DFT results

Compound & Symmetry & System & Functional & Remark & Result & observed \\
\hline
Al$_2$HgSeTe$_3$ & P1, triclinic & - & r²SCAN+rVV10 & - & electrons per atom (filled shells, Hg 5d) 10; band centre from the valence band top (filled shells, Hg 5d) -6.56 eV; electrons per atom (filled shells, Al 3p) 1.8; electrons per atom (filled shells, Te 5s) 1.7; band centre from the valence band top (filled shells, Te 5s) -10.70 eV; electrons per atom (filled shells, Te 5p) 4.5 & - \\
CaY2Ag6 & P6/mmm & (10-10) surface, 21.0 Å film & r²SCAN+SOC & doubtful: it includes the strain energy of another functional's geometry & surface energy 1.09 J/m² & - \\
K$_2$S$_5$Sn$_2$ & C2/c, monoclinic & - & r²SCAN+rVV10 & - & mean Bader basin volume (K) 21.0 Å³; mean Bader basin volume (Sn) 16.8 Å³; mean Bader basin volume (S) 31.9 Å³ & - \\
beta-GaO(OH) & Pmn21 & - & r²SCAN shifted to the HSE06 gap & - & onset of direct absorption at 1 per μm 5.28 eV; theoretical onset above band gap 0.08 eV; onset of direct absorption at 10 per μm 6.25 eV; direct absorption at 589 nm 0.00 per μm; efficiency of an ideal solar cell 0.5 μm thick by direct absorption 0.0 % & - \\
CuInSTe & I2$_1$2$_1$2$_1$, orthorhombic & - & r²SCAN+rVV10 & without LO-TO splitting & highest zone-center phonon 281 cm⁻¹ & - \\
MnVO4 & Cmcm & - & r²SCAN+U & - & volume 11.8 Å³ per atom & - \\
AcFeN$_2$ & P3$_1$21, trigonal & - & r²SCAN + SOC & - & magnetic anisotropy constant -0.31 MJ/m³; magnetic anisotropy energy -0.12 meV per magnetic atom & - \\
perovskite potassium trifluorozincate & - & - & DFT-r2SCAN & - & gap slope with pressure 32.1 meV/GPa; theoretical gap slope with log volume -2.72 eV; theoretical least direct gap slope with log volume -8.78 eV; hydrostatic bulk modulus 84.7 GPa & bulk modulus 79.97 GPa (perovskite, 295 K, adiabatic, ultrasonic pulse) \\